Formula  Symmetry  Method  Reflectivity at 450 nm [%]  Reflectivity at 550 nm [%]  Reflectivity at 633 nm [%]  Reflectivity at 650 nm [%]
Ag3 Al1 Zn2  No. 65  DFT-r2SCAN  65  64  62  62
La1 Rh1  No. 62  DFT-r2SCAN  57  57  60  61